| Compound | Symmetry | Theory | Result |
|---|---|---|---|
| C16H18RuS2 | P-1, No. 2 | r2SCAN+rVV10 | occupied S 3p band centre relative to the VBM -3.31 eV |
| Cl6 Cu1 Tl2 V1 | P-3m1, No. 164 | r2SCAN+U+rVV10 | occupied V 3d band centre relative to the VBM -2.81 eV; 3p orbital population per Cl atom (occupied states) 5.5; occupied Cl 3p band centre relative to the VBM -3.70 eV |